When Li2CaN [P3m1] is calculated with DFT-r2SCAN, the unit cell volume is 71.68 Å³ and the number of atoms in the cell is 4.